DFT results

NiPa2O6 [Pnnm] | r²SCAN+U | hole effective mass along b: 6.4 m_e | c-axis hole effective mass: 10 m_e
Sr2Sc2(B2O5)(BO3)2 [P-1], V_{O} center, Wyckoff 2i, at 0.04 0.24 0.56 in direct coordinates | r²SCAN with HSE06 band edges | (0/2+) charge transition level above the VBM: 3.76 eV | (0/2+) charge transition level below the CBM: 2.71 eV | acceptor ionization energy (-/0): 5.36 eV | (-/0) charge transition level below the CBM: 1.11 eV | (2-/-) charge transition level above the VBM: 5.61 eV | (2-/-) charge transition level below the CBM: 0.85 eV
NiCuAl [Imma] | MACE-MPA-0 (machine-learned potential) | lowest optical phonon frequency at Γ (imaginary shown as negative): -86.97 cm^-1
Sr4Pt [P2/m], with the lattice vectors of Ba4Pt | PBEsol | density of electronic states g(E) within roughly 0.2 eV on either side of the Fermi level: 0.735 states/eV per atom
BaRhGe3 [I4mm] | r2SCAN | ε_1 at 633 nm: -5.0 | ε″(633 nm): 11
Ag5Sn2Se7 [C2] | r²SCAN+rVV10 | occupation n_4d per Ag atom: 9.8 | Ag 4d-band center vs. E_F (occupied states): -3.48 eV | occupation n_5s per Sn atom: 1.3 | Sn 5s-band center vs. E_F (occupied states): -8.22 eV | occupation n_5p per Sn atom: 2.0 | occupation n_4p per Se atom: 4.7
Ag3BiCl7 [Cm] | r²SCAN+rVV10 | closest Ag–Cl contact distance: 2.48 Å | closest Bi–Cl contact distance: 2.78 Å
ZnCoF6 [R-3] | r²SCAN+U (remark: without LO-TO splitting) | top zone-centre optical mode: 615 cm^-1
SbTe2Se6 [C2/m] | r²SCAN+rVV10 | heat of formation: -0.06 eV atom⁻¹
Tl3AmS3 [P2_1/m] | r²SCAN+rVV10 | average QTAIM atomic volume of Tl: 34.0 Å^3 | average QTAIM atomic volume of Am: 19.9 Å^3 | average QTAIM atomic volume of S: 27.2 Å^3
LaZnAl [Imm2] | N12 | volume per atom: 22.5 A^3/atom
GaMo4Te8 [F-43m] | r²SCAN+rVV10 | E_hull: 14 meV per atom | cohesion energy: 3.93 eV atom⁻¹ | crystal density: 7.51 g/cm3 | energy of formation including the spin-orbit interaction: -0.296 eV atom⁻¹
Cs2AgSbCl6 double perovskite [Fm-3m], (111) surface, another cut | r2SCAN (remark: may be polar) | surface energy γ: 0.34 J m-2
Y2BiRuO8 [Cmmm] | r2SCAN | occupation n_4d per Y atom: 1.1 | DOS-weighted average of E − E_VBM over occupied Y 4d states: -3.28 eV | occupation n_6s per Bi atom: 1.2 | DOS-weighted average of E − E_VBM over occupied Bi 6s states: -9.22 eV | occupation n_6p per Bi atom: 1.1 | DOS-weighted average of E − E_VBM over occupied Bi 6p states: -4.53 eV
fcc Cu(111)/InSe(0001) (P-6m2) | r²SCAN+rVV10 | closest atomic contact across the interface: 2.42 Å | dipole potential step across the interface: 0.278 eV
Sr2ZnN2 [I4/mmm], electrons in the conduction band | HSE06 + SOC | S (600 K, doping 1e+18 cm⁻³): -511 μV/K | S (600 K, doping 1e+19 cm⁻³): -320 μV/K | S (600 K, doping 1e+20 cm⁻³): -184 μV/K | S (600 K, doping 1e+21 cm⁻³): -135 μV/K